With PBEsol, we obtain for Ag₃BiK₃P [R3m] a unit cell volume (hexagonal axes, 24 atoms) of 681.4 Å³.

With r²SCAN, we obtain for silver trifluoride (AgF₃) [Fd3̄m] a unit cell volume of 1348 Å³, a number of atoms in the cell of 64 and a volume per atom of 21.06 Å³.

Calculations on CoMg₃Y₃ [Fd3̄m] with r²SCAN yield a unit cell volume of 2847 Å³ and a number of formula units Z of 16.

With r²SCAN, we obtain for Ac₃NS₃ [Pmmn] a unit cell volume of 397.6 Å³ and a number of atoms in the cell of 14.

Calculations on xenotime-type scandium arsenate with r²SCAN yield a unit cell volume (Z = 4) of 276.7 Å³.

Calculations on AgAlSe2 [P-4m2] with vdW-DF3-opt1 yield a unit cell volume (Z = 1) of 97.29 Å³ and a volume per atom of 24.32 Å³.

Calculations on MgAg2SiS4 [I-4] with r²SCAN yield a unit cell volume of 345.4 Å³ and a number of atoms in the cell of 16.

With HSE06, we obtain for Sn3C3Pb2 [R3m] a unit cell volume (hexagonal axes) of 525.2 Å³ and a number of atoms in the cell of 24.

Calculations on MoS₉W₂ [Cmmm] with PBE yield a unit cell volume (Z = 2) of 673.0 Å³.

Calculations on Cl₆MgNpTl [P3̄1c] with r2SCAN+rVV10 yield a unit cell volume (18 atoms) of 541.8 Å³ and a volume per atom of 30.10 Å³.

Calculations on PtRe₃S₄Te₄ [R3m] with PBEsol yield a unit cell volume (hexagonal axes, 36 atoms) of 817.5 Å³.

With r²SCAN, we obtain for GeSiW [P4/nmm] a unit cell volume (6 atoms) of 85.44 Å³.

Calculations on CsCl-type thorium monotelluride with r²SCAN yield a unit cell volume of 57.66 Å³ and a number of atoms in the cell of 2.

With LDA, we obtain for Ga₄Sc₅ [C2/m] a unit cell volume (Z = 2) of 329.8 Å³.

With PBE, we obtain for Ge₂Si₃ [C2/m] a unit cell volume (20 atoms) of 434.9 Å³ and a volume per atom of 21.74 Å³.

With SevenNet-l3i5 (machine-learned potential), we obtain for AsBi₂Mg₄O₁₂P [Amm2] a unit cell volume (Z = 2) of 528.3 Å³ and a volume per atom of 13.21 Å³.